Al2Mn3MoGe2 (P-4m2) was studied in r²SCAN, where its cell volume equals 113.4 Å³ and its number of atoms in the cell equals 8.